Computed values

YRh₂Zn₃ (Pma2) by DFT-r2SCAN => total magnetization per formula unit 0.00 Bohr magnetons
Zn₂Fe₂Ta₂O₉ (C2) by DFT-r2SCAN (remark: another spin order may be lower) => net magnetic moment 8.00 μB/formula unit